First-principles data

Crystal; Symmetry; Method; Surface formation energy [J/m²]
(111̄) Cd₃₀SnSe₂₁S₁₁ surface; Cm; r2SCAN+rVV10; 0.51